With HSE, we obtain for monoclinic PbFe3(P2O7)2 (P21/c) a calculated band gap of 3.9 eV.
Calculations on Y6Pd2S (P21/c) with r²SCAN yield a plasma frequency of 1.56 eV, a rms Fermi velocity of 1.68 ×10⁵ m/s, a resistivity times mean free path of 36.7 ×10⁻¹⁶ Ω m², a lowest plasma frequency of 1.45 eV, a highest plasma frequency of 1.63 eV and a resistivity times mean free path along best axis of 34.4 ×10⁻¹⁶ Ω m².
With GGA-PBEsol, we obtain for Cd4ZnSe5 (I-4m2) an energy of formation of -0.6 eV per atom.
Calculations on monoclinic Ga2VMoO6 (C2/c) with r2SCAN+U yield a net moment of 0.0 μB per atom.
With r2SCAN+SOC, we obtain for monoclinic BaNiRuO6 (C2) a magnetic anisotropy constant of 0.23 MJ/m³ and a magnetic anisotropy energy of 0.18 meV per magnetic atom.
With DD-r2SCANH, we obtain for MgMoN2 (P63/mmc) (+1.6% uniaxial strain along [11-20]) a calculated smallest direct gap of 2.112 eV.
Calculations on NbPdPt (Pmmm) with r²SCAN yield a plasma frequency of 6.00 eV, a rms Fermi velocity of 6.10 ×10⁵ m/s, a resistivity times mean free path of 8.64 ×10⁻¹⁶ Ω m², a lowest plasma frequency of 3.82 eV, a highest plasma frequency of 7.57 eV and a resistivity times mean free path along best axis of 5.54 ×10⁻¹⁶ Ω m².
With r²SCAN, we obtain for orthorhombic La3Ag (Imm2) a width of hyperbolic range of 0.00 eV and a mean interband ε2 from 800 to 2500 nm of 64.
Calculations on monoclinic SrAl2TeO6 (C2/c) (absolute temperature 300 K) with r²SCAN yield a frequency below which heat is carried (50%) of 57 cm-1 and a frequency below which heat is carried (90%) of 218 cm-1.
With r2SCAN+U shifted to the HSE06 gap, we obtain for orthorhombic YBiCr2O8 (F222) a refractive index at 589 nm (along a) of 2.34, a refractive index at 589 nm (along b) of 2.42 and a refractive index at 589 nm (along c) of 2.45.
With r2SCAN+rVV10 with HSE06 band edges, we obtain for 1L-InSe contacted by Sb(0001) (remark: this method failed a lab check: a barrier's change between two contacts, against spectra) an electron barrier of 0.469 eV and a hole barrier of 1.94 eV.
Calculations on trigonal Hf2TaSe4Te2 (P3m1) (uniaxial strain ∥ [1-100]: -0.5%) with r2SCAN+D3(BJ) yield a lowest optical phonon at the zone centre (negative if imaginary) of 17.71 cm⁻¹.